| crystal | symmetry | functional | electron band mass [m₀] |
|---|---|---|---|
| AgSCl5 | Imma | r²SCAN+rVV10 | 0.49 |
| Zn2HgS2Te | I-4m2 | DFT (r2SCAN) | 0.11 |